Simulation summary

Crystal; Method; Remark; Result
PbZrO₃–SrHf₀.₅Ge₀.₅O₃ heterointerface, coherently strained to (001)-oriented PrScO₃; a dielectric-dependent hybrid+SOC; -; "valence band step from the second layer to the first layer 1.186 eV; calculated Eg(first layer) 3.365 eV; calculated Eg(second layer) 6.734 eV"
β-Al₀.₅In₀.₂₅Ga₁.₂₅O₃–β-Al₀.₇₅Ga₁.₂₅O₃ heterointerface, coherently strained to (−201)-oriented β-Al₀.₅In₀.₂₅Ga₁.₂₅O₃; a dielectric-dependent hybrid+SOC; this method failed a lab check: barrier for holes; valence band step from the second layer to the first layer 0.248 eV
Ba₀.₅Pb₀.₅TiO₃–KNbO₃ heterointerface, coherently strained to (001)-oriented KNbO₃; a dielectric-dependent hybrid+SOC; -; "valence band step from the second layer to the first layer 0.678 eV; calculated Eg(first layer) 2.592 eV; calculated Eg(second layer) 2.889 eV"
AgTa₀.₇₅Nb₀.₂₅O₃–KTa₀.₂₅Nb₀.₇₅O₃ heterointerface, coherently strained to (001)-oriented SrTiO₃; a dielectric-dependent hybrid+SOC; -; "valence band step from the second layer to the first layer 0.689 eV; calculated Eg(first layer) 2.912 eV; calculated Eg(second layer) 3.118 eV"